- silver selenide AgSe (F-43m, cubic): r2SCAN+D3(BJ) unit cell volume 202.6 Å³, number of formula units Z 4
- sodium indium tin selenide NaInSnSe₄ (I-4, tetragonal): hybrid DFT (HSE06) unit-cell volume (Z = 2) 456.1 Å³, volume per atom 32.58 Å³
- Fe3Au3O8 (R32): PET-OMat-S (machine-learned potential) conventional cell volume (hexagonal axes, Z = 3) 544.5 Å³
- beryllium magnesium oxide BeMg₃O₄ (P3m1, trigonal): DFT (PBEsol) cell volume V (8 atoms) 85.57 Å³, volume per atom 10.70 Å³
- Ti-Ta-Cd compound Ti₂TaCd (Fm-3m, cubic): DFT (PBEsol) unit cell volume (Z = 4) 274.1 Å³
- Mg-Ni-Ga compound MgNi₂Ga (P4/mmm, tetragonal): DFT (r2SCAN) unit cell volume (4 atoms) 50.32 Å³
- Ba2CaWO6 (C2/m): DFT (PBEsol) unit-cell volume (20 atoms) 292.3 Å³
- Ge2Ga2Te5 (P-3m1): DFT (LDA) volume of the conventional unit cell 232.4 Å³, number of formula units Z 1
- Ba-Ca-Zn compound BaCa₂Zn₂ (Cmmm, orthorhombic): hybrid DFT (HSE06) unit cell volume (Z = 2) 348.8 Å³, volume per atom 34.88 Å³
- ZnCd2F2Br4 (P4/mmm): PBEsol+U unit-cell volume (18 atoms) 482.2 Å³
- Dy2MnSbO7 (Imma): PBE+U volume of the conventional unit cell (Z = 4) 550.4 Å³, volume per atom 12.51 Å³
- TiPtP2Cl2 (P2/m): DFT (PBE) conventional cell volume 121.0 Å³, number of atoms in the cell 6
- Y-Pt-Au compound Y₂PtAu (Fm-3m, cubic): DFT (PBEsol) volume of the conventional unit cell 342.2 Å³, number of formula units Z 4, volume per atom 21.38 Å³
- ordered Zr₀.₂₅Ti₀.₇₅O₂ (Cm, monoclinic): DFT (PBEsol) cell volume V (24 atoms) 301.6 Å³, volume per atom 12.57 Å³
- RuIr (R-3m): PET-OMAD-S (machine-learned potential) unit-cell volume (hexagonal axes, Z = 3) 82.18 Å³
- Hf₂La₂O₉Si (C2/m, monoclinic): DFT (r2SCAN) unit cell volume 760.9 Å³, number of atoms in the cell 56